First-principles data

Compound & Space group & Functional & C_V at 50 K [J/(mol K)] & C_V at 100 K [J/(mol K)] & C_V at 200 K [J/(mol K)] & C_V at 298 K [J/(mol K)] & C_V at 600 K [J/(mol K)] & C_V at 1000 K [J/(mol K)] \\
\hline
Sr3Ta6Si4O26 & P-62m & r2SCAN & 148 & 324 & 566 & 702 & 874 & 932 \\
Cu2In2Te3S & C2, no. 5 & r²SCAN+rVV10 & 84.8 & 144.8 & 181.6 & 191.2 & 197.6 & 198.4 \\
MnV2Se4S2 & R3m, no. 160 & r²SCAN+rVV10 & 48.6 & 123.3 & 187.2 & 206.1 & 219.6 & 222.3 \\
Ba2PrSbO6 & R-3, no. 148 & r2SCAN & 56 & 114 & 177 & 207 & 236 & 244 \\